Calculated properties

r2SCAN meta-GGA run on Al₃ZnSr in Cmcm finished: unscreened Drude plasma frequency ħω_p = 4.59 eV, minimum unscreened ħω_p over polarizations = 2.65 eV, lowest plasmon frequency = 12.71 eV, αs (opaque sample) = 41 %, visible light transmission (VLT) through a 10 nm film = 17 %, width of the hyperbolic region = 0.00 eV
r2SCAN meta-GGA run on Zn₂PtSr in R3̄m finished: unscreened Drude plasma frequency ħω_p = 5.34 eV, minimum unscreened ħω_p over polarizations = 2.62 eV, lowest plasmon frequency = 4.34 eV, optical transparency window width ΔE above the plasmon = 0.00 eV, plasmonic FOM (−Re ε/Im ε) at 633 nm = 0.80, αs (opaque sample) = 38 %
r2SCAN meta-GGA run on PdSbS in Pca2₁ finished: unscreened Drude plasma frequency ħω_p = 3.04 eV, minimum unscreened ħω_p over polarizations = 2.65 eV, lowest plasmon frequency = 18.24 eV, αs (opaque sample) = 51 %, visible light transmission (VLT) through a 10 nm film = 28 %, width of the hyperbolic region = 0.00 eV
r2SCAN meta-GGA run on LaMg3In2 in Immm finished: unscreened Drude plasma frequency ħω_p = 2.26 eV, minimum unscreened ħω_p over polarizations = 2.10 eV, lowest plasmon frequency = 11.44 eV, plasmonic FOM (−Re ε/Im ε) at 633 nm = 0.16, αs (opaque sample) = 38 %, visible light transmission (VLT) through a 10 nm film = 17 %
r2SCAN meta-GGA run on Sn₂Co₄YGe₄ in I4̄2m finished: unscreened Drude plasma frequency ħω_p = 2.53 eV, minimum unscreened ħω_p over polarizations = 1.92 eV, lowest plasmon frequency = 17.22 eV, αs (opaque sample) = 51 %, visible light transmission (VLT) through a 10 nm film = 17 %, width of the hyperbolic region = 0.00 eV
r2SCAN meta-GGA run on RhBiBa₂O₆ in Fm3̄m finished: unscreened Drude plasma frequency ħω_p = 1.58 eV, lowest plasmon frequency = 0.90 eV, optical transparency window width ΔE above the plasmon = 0.62 eV, αs (opaque sample) = 66 %, visible light transmission (VLT) through a 10 nm film = 37 %, mean imaginary part of the interband dielectric function from 800 to 2500 nm = 1.5
r2SCAN meta-GGA run on MoCr2Ni9 in P4/mmm finished: unscreened Drude plasma frequency ħω_p = 3.03 eV, minimum unscreened ħω_p over polarizations = 2.18 eV, plasmonic FOM (−Re ε/Im ε) at 633 nm = 0.07, αs (opaque sample) = 34 %, visible light transmission (VLT) through a 10 nm film = 11 %, width of the hyperbolic region = 0.00 eV
r2SCAN meta-GGA run on Ag₂RhY in P4/mmm finished: unscreened Drude plasma frequency ħω_p = 2.93 eV, minimum unscreened ħω_p over polarizations = 2.86 eV, lowest plasmon frequency = 11.26 eV, plasmonic FOM (−Re ε/Im ε) at 633 nm = 0.05, αs (opaque sample) = 41 %, visible light transmission (VLT) through a 10 nm film = 18 %
r2SCAN meta-GGA run on PtPdLaSi₂ in P4/nmm finished: unscreened Drude plasma frequency ħω_p = 4.46 eV, minimum unscreened ħω_p over polarizations = 2.44 eV, lowest plasmon frequency = 15.49 eV, plasmonic FOM (−Re ε/Im ε) at 633 nm = 0.11, αs (opaque sample) = 43 %, visible light transmission (VLT) through a 10 nm film = 37 %
r2SCAN meta-GGA run on Ba2RhSn2 in C2/m finished: unscreened Drude plasma frequency ħω_p = 2.45 eV, minimum unscreened ħω_p over polarizations = 1.45 eV, lowest plasmon frequency = 10.50 eV, αs (opaque sample) = 52 %, visible light transmission (VLT) through a 10 nm film = 40 %, width of the hyperbolic region = 0.00 eV
r2SCAN meta-GGA run on PdNi₆Fe in P6̄m2 finished: unscreened Drude plasma frequency ħω_p = 5.85 eV, minimum unscreened ħω_p over polarizations = 5.76 eV, plasmonic FOM (−Re ε/Im ε) at 633 nm = 0.42, αs (opaque sample) = 30 %, visible light transmission (VLT) through a 10 nm film = 17 %, width of the hyperbolic region = 0.00 eV
r2SCAN meta-GGA run on Pt₅Mg₂Ge in Pbam finished: unscreened Drude plasma frequency ħω_p = 2.69 eV, minimum unscreened ħω_p over polarizations = 2.54 eV, lowest plasmon frequency = 19.39 eV, plasmonic FOM (−Re ε/Im ε) at 633 nm = 0.27, αs (opaque sample) = 36 %, visible light transmission (VLT) through a 10 nm film = 15 %
r2SCAN meta-GGA run on Ca2Cu2Sn3 in C2/m finished: unscreened Drude plasma frequency ħω_p = 4.83 eV, minimum unscreened ħω_p over polarizations = 4.13 eV, lowest plasmon frequency = 12.66 eV, plasmonic FOM (−Re ε/Im ε) at 633 nm = 0.46, αs (opaque sample) = 37 %, visible light transmission (VLT) through a 10 nm film = 28 %
r2SCAN meta-GGA run on Pd₄Ba₂SbAs₃ in P4̄m2 finished: unscreened Drude plasma frequency ħω_p = 3.77 eV, minimum unscreened ħω_p over polarizations = 1.61 eV, lowest plasmon frequency = 12.50 eV, plasmonic FOM (−Re ε/Im ε) at 633 nm = 0.72, αs (opaque sample) = 43 %, visible light transmission (VLT) through a 10 nm film = 58 %
r2SCAN meta-GGA run on PdRhCaP₂ in I4̄m2 finished: unscreened Drude plasma frequency ħω_p = 3.91 eV, minimum unscreened ħω_p over polarizations = 2.93 eV, lowest plasmon frequency = 16.17 eV, plasmonic FOM (−Re ε/Im ε) at 633 nm = 0.13, αs (opaque sample) = 49 %, visible light transmission (VLT) through a 10 nm film = 40 %
r2SCAN meta-GGA run on GaNi₃La₂Si₄ in P4̄m2 finished: unscreened Drude plasma frequency ħω_p = 4.39 eV, minimum unscreened ħω_p over polarizations = 2.36 eV, lowest plasmon frequency = 15.45 eV, αs (opaque sample) = 46 %, visible light transmission (VLT) through a 10 nm film = 28 %, width of the hyperbolic region = 0.00 eV
r2SCAN meta-GGA run on Y2NiRuZn in Imm2 finished: unscreened Drude plasma frequency ħω_p = 3.51 eV, minimum unscreened ħω_p over polarizations = 3.14 eV, lowest plasmon frequency = 13.05 eV, αs (opaque sample) = 42 %, visible light transmission (VLT) through a 10 nm film = 23 %, width of the hyperbolic region = 0.00 eV
r2SCAN meta-GGA run on ZnV₄GeC₂ in P6̄m2 finished: unscreened Drude plasma frequency ħω_p = 2.86 eV, minimum unscreened ħω_p over polarizations = 1.90 eV, lowest plasmon frequency = 18.63 eV, plasmonic FOM (−Re ε/Im ε) at 633 nm = 0.04, αs (opaque sample) = 44 %, visible light transmission (VLT) through a 10 nm film = 25 %
r2SCAN meta-GGA run on ZnAg₂MgY₄ in R3̄m finished: unscreened Drude plasma frequency ħω_p = 3.81 eV, minimum unscreened ħω_p over polarizations = 3.75 eV, lowest plasmon frequency = 11.51 eV, plasmonic FOM (−Re ε/Im ε) at 633 nm = 0.13, αs (opaque sample) = 45 %, visible light transmission (VLT) through a 10 nm film = 38 %
r2SCAN meta-GGA run on Ba3Pt2Ga2 in Immm finished: unscreened Drude plasma frequency ħω_p = 2.90 eV, minimum unscreened ħω_p over polarizations = 1.90 eV, lowest plasmon frequency = 8.94 eV, plasmonic FOM (−Re ε/Im ε) at 633 nm = 0.17, αs (opaque sample) = 49 %, visible light transmission (VLT) through a 10 nm film = 38 %
r2SCAN meta-GGA run on CuMn₃Ti₄ in P4/mmm finished: unscreened Drude plasma frequency ħω_p = 3.69 eV, minimum unscreened ħω_p over polarizations = 3.36 eV, lowest plasmon frequency = 15.84 eV, αs (opaque sample) = 43 %, visible light transmission (VLT) through a 10 nm film = 19 %, width of the hyperbolic region = 0.00 eV
r2SCAN meta-GGA run on In₉Mg₂Ca in P4/mmm finished: unscreened Drude plasma frequency ħω_p = 7.06 eV, minimum unscreened ħω_p over polarizations = 6.45 eV, lowest plasmon frequency = 11.40 eV, plasmonic FOM (−Re ε/Im ε) at 633 nm = 2.2, αs (opaque sample) = 13 %, visible light transmission (VLT) through a 10 nm film = 18 %
r2SCAN meta-GGA run on BiCuPd₂ in Fm3̄m finished: unscreened Drude plasma frequency ħω_p = 6.09 eV, lowest plasmon frequency = 11.82 eV, αs (opaque sample) = 40 %, visible light transmission (VLT) through a 10 nm film = 29 %, mean imaginary part of the interband dielectric function from 800 to 2500 nm = 24
r2SCAN meta-GGA run on IrSr₂ in C2/m finished: unscreened Drude plasma frequency ħω_p = 2.69 eV, minimum unscreened ħω_p over polarizations = 2.20 eV, lowest plasmon frequency = 7.11 eV, αs (opaque sample) = 53 %, visible light transmission (VLT) through a 10 nm film = 38 %, width of the hyperbolic region = 0.00 eV